DFT results

La6Mg5Sb (space group Cmmm)
functional: r²SCAN
permittivity at 633 nm (ε1): -7.6
permittivity at 633 nm (ε2): 20

Na2HgBr4 (space group Cmmm)
functional: PBEsol+SOC
computed band gap: 1.77 eV

Mg4Ir3Zn (space group I4/mmm)
functional: r²SCAN
mean Bader charge (Mg): 1.61 e
mean Bader charge (Ir): -1.98 e
mean Bader charge (Zn): -0.49 e

Ho-123 (Ba2HoCu3O7)
functional: r²SCAN
states at the Fermi level: 0.19 per eV per atom

CuFeAtO6 (space group P42nm)
functional: r2SCAN+U
states at Fermi level with spin-orbit coupling: 0.18 per eV per atom

KRaGdWO6 (space group F-43m)
functional: r2SCAN shifted to the HSE06 gap
refractive index at long wavelengths: 2.08
electronic permittivity: 4.32
refractive index at 589 nm: 2.14
Abbe number: 24
onset of direct absorption at 1 per μm: 4.13 eV
computed onset above band gap: 0.28 eV

V3W2Cr4 (space group P-3m1)
functional: r²SCAN
nearest neighbours (Cr–Cr): 2.49 Å
nearest neighbours (V–Cr): 2.52 Å
nearest neighbours (W–Cr): 2.55 Å

Pd6AuIn (space group P-6m2)
functional: r²SCAN
mean interband ε2 from 800 to 2500 nm: 42

Rb2GdYO4 (space group P-3m1)
functional: r²SCAN
computed least direct gap: 4.07 eV

SrCa2MgAg4 (space group R-3m)
functional: r²SCAN
wavelength (dip in reflectance): 610 nm
reflectance (dip in reflectance): 71 %

Y2HfP3 (space group I4/mmm)
functional: r²SCAN
reflectance (450 nm): 36 %
reflectance (550 nm): 33 %
reflectance (633 nm): 32 %
reflectance (650 nm): 32 %

C4H7CdIN2OS2 (space group P21/c)
functional: r2SCAN+rVV10 shifted to the HSE06 gap
refractive index at long wavelengths: 1.88
electronic permittivity: 3.53
refractive index at 589 nm: 1.93
birefringence at long wavelengths: 0.200
birefringence at 589 nm: 0.220
Abbe number: 23